First-principles data

Hf4MoAu3 [P4/mmm, tetragonal] by r2SCAN → volume 19.1 Å³ per atom
SrYO2 [P2_1/m, monoclinic] by r2SCAN → volume 18.6 Å³ per atom
InB2N3 [P63/m], at 3 GPa by optB88-vdW → volume 10.7 Å³ per atom
Nb8Sn [Fmmm] by SevenNet-l3i5 (machine-learned potential) → volume 18.7 Å³ per atom
V7Co [Im-3m] by r2SCAN → volume 12.8 Å³ per atom
LaBiS3 [P2_1/m, monoclinic] by r²SCAN+rVV10 → volume 26.0 Å³ per atom
CaY5Mg4 [P4/mmm, tetragonal] by r2SCAN → volume 29.7 Å³ per atom
Sr2Ca2Mn3FeO12 [Pm, monoclinic] by r²SCAN+U → volume 10.8 Å³ per atom
C10H14INO3 [P-1] by r²SCAN+rVV10 → volume 9.5 Å³ per atom
Ca2Pt2Ga [C2/c, monoclinic] by r2SCAN → volume 21.1 Å³ per atom
Hf2SnS2Se4 [P3m1, trigonal], (0001) in-plane biaxial strain of +1.5% by HSE06+D3(BJ) → volume 23.4 Å³ per atom
La2Pd4Al3Si [P-4m2, tetragonal] by HISS → volume 19.3 Å³ per atom